## bulk Janus 2H-MoSeS, hole-type charge carriers
r2SCAN + SOC results
remark: The undoped crystal's own electrons and holes change the coefficient by 10 μV/K or more up to 10¹⁸ per cm³ at 900 K, and the second set's often at heavier doping and lower temperature too. Those values hang on the gap, and on giving electrons and holes the same relaxation time. r2SCAN usually makes a gap too narrow. HSE06 gives these bands a gap of 1.35 eV
Seebeck coefficient at 900 K and a carrier concentration of 1e+18 cm⁻³: 338 uV/K
Seebeck coefficient at 900 K and a carrier concentration of 1e+19 cm⁻³: 413 uV/K
Seebeck coefficient at 900 K and a carrier concentration of 1e+20 cm⁻³: 227 uV/K
Seebeck coefficient at 900 K and a carrier concentration of 1e+21 cm⁻³: 87 uV/K

## gold (111) on a gallium nitride (10−10) substrate
r2SCAN+rVV10 results
remark: this method failed its lab check
interface separation energy: 1.68 J/m^2
adhesion work (no more than twice the surface energy of the metal): 1.68 J/m^2
wetting angle θ: 68 deg

## monoclinic CuMnP2O7 (space group C2)
r2SCAN+U results
number of electrons in occupied 3d states per Cu atom: 9.2
centroid of the occupied Cu 3d PDOS (E_VBM = 0): -2.38 eV
number of electrons in occupied 3d states per Mn atom: 5.1
centroid of the occupied Mn 3d PDOS (E_VBM = 0): -2.50 eV
number of electrons in occupied 3p states per P atom: 0.9
centroid of the occupied P 3p PDOS (E_VBM = 0): -6.63 eV

## tetragonal Sr2Ir3PtSi4 (space group P-4m2)
r²SCAN results
interband contribution to ε2 at 0.5 eV: 64
interband contribution to ε2 at 0.75 eV: 49
interband contribution to ε2 at 1 eV: 43
interband contribution to ε2 at 1.25 eV: 40
interband contribution to ε2 at 1.5 eV: 24
interband contribution to ε2 at 2 eV: 10

## SiN2 (space group Pa-3), +0.5% uniaxial strain along [110]
r²SCAN results
lowest zone-center optical phonon frequency (negative if imaginary): 416.4 cm-1
⟨ε∞⟩: 5.215
direction-averaged n(0): 2.284

## Pd4PtIn (space group Cmmm)
r²SCAN results
number of electrons in occupied 4d states per Pd atom: 9.3
EF-referenced center of mass of the occupied Pd 4d partial DOS: -2.53 eV
number of electrons in occupied 5d states per Pt atom: 9.0
EF-referenced center of mass of the occupied Pt 5d partial DOS: -2.86 eV
number of electrons in occupied 5s states per In atom: 1.1
EF-referenced center of mass of the occupied In 5s partial DOS: -6.55 eV

## orthorhombic Ca3MgO4 (space group Pmmm), negative charge carriers (e⁻)
r2SCAN + SOC results
Seebeck coefficient at room temperature and a carrier concentration of 1e+18 cm⁻³: -458 uV/K
Seebeck coefficient at room temperature and a carrier concentration of 1e+19 cm⁻³: -267 uV/K
Seebeck coefficient at room temperature and a carrier concentration of 1e+20 cm⁻³: -120 uV/K
Seebeck coefficient at room temperature and a carrier concentration of 1e+21 cm⁻³: -42 uV/K

## SnNS (space group P21/c), electrons
r2SCAN + SOC results
(S²σ/τ)_max at room temperature: 17 ×10¹⁰ W/(m K² s)
(S²σ/τ)_max at T = 900 K: 90 ×10¹⁰ W/(m K² s)

## rhombohedral NaBa3TaO6 (space group R-3c), sodium antisite on the barium site, optimal growth conditions for forming the defect
r2SCAN with HSE06 band edges results
formation energy (charge +1, Fermi level at VBM): 0.90 eV
formation energy (charge -1, Fermi level at VBM): 2.33 eV

## trigonal InAlVF6 (space group P312), at a temperature of 300 K
r2SCAN+U results
median group velocity of heat-carrying phonons along the direction of lowest thermal conductivity: 1.3 km/s
median phonon scattering time for heat-carrying modes in the direction of poorest heat conduction: 3.2 ps

## monoclinic Ba4Sr5Zn2 (space group P2/m)
r²SCAN results
ρ_calc: 3.24 g cm⁻³

## tetragonal TaMnPt2 (space group P4/mmm)
r²SCAN results
V/N: 15.1 Å³/atom

## trigonal Co3Si2O5(OH)4 (space group P31m)
r2SCAN+U+rVV10 results
Weiss temperature: 13 K

## monoclinic Sc2NiGe (space group P21/m)
r²SCAN results
single-crystal elastic constant C46: 1.8 GPa

## rhombohedral TlAg2SbCl6 (space group R-3)
r2SCAN+rVV10 results
absolute value of the nuclear quadrupole coupling constant of antimony: 0.175 MHz
highest-frequency Sb NQR line: 0.053 MHz
EFG tensor eigenvalue Vzz for Cl: 11.2 ×10²¹ V/m²
EFG asymmetry parameter η at the Cl site: 0.12
absolute value of the nuclear quadrupole coupling constant of chlorine: 22.2 MHz
highest-frequency Cl NQR line: 11.1 MHz

## tetragonal BaCa4Co2N4 (space group P4/ncc), at a temperature of 600 K
r²SCAN results
3rd-order/2nd-order force ratio in percent for thermal displacements with classical statistics: 28
Γ_4ph as a percentage of Γ_total for heat-carrying phonons: 9
percentage of lattice thermal conductivity from wave-like tunnelling: 22

## LaRh3 on AlGaN2(0001)
r2SCAN with HSE06 band edges results
remark: this method failed its lab check
n-SBH: 1.62 eV
p-SBH: 2.56 eV

## tetragonal Nb4CrN5 (space group I4/m)
SevenNet-l3i5 (machine-learned potential) results
V/N: 10.7 Å³/atom

## rhombohedral Be2BO3H (space group R-3c)
GGA-PBEsol results
calculated minimum direct energy gap: 6.083 eV

## BaAg2SiO3Se (space group Cmm2)
PET-MAD-S 1.6 (machine-learned potential) results
V/N: 17.8 Å³/atom

## orthorhombic ScNiSi3 (space group Cmmm), (100) slab, 7.6 Å thick film
vdW-DF-cx results
calculated Eg: 0.00 eV

## monoclinic NaPuCl5 (space group C2/c)
r2SCAN+U results
Bader volume averaged over Na sites: 10.5 Å3
Bader volume averaged over Pu sites: 17.8 Å3
Bader volume averaged over Cl sites: 33.0 Å3

## CaAgIn3 (space group P21/m)
r²SCAN results
plasma energy ħω_p: 4.71 eV
root mean square (RMS) electron velocity on the Fermi surface: 8.10 ×10⁵ m/s
ρ0 × λ: 19.0 ×10⁻¹⁶ Ω m²
lowest free-carrier plasma energy: 3.15 eV
maximum plasma frequency: 5.79 eV
resistivity–mean free path product along the best axis: 13.2 ×10⁻¹⁶ Ω m²

## tetragonal TaCo2Rh (space group P4/mmm)
r²SCAN results
CIELAB lightness L*: 83
CIELAB a*: 1
CIELAB b*: -2
chroma (C*ab): 2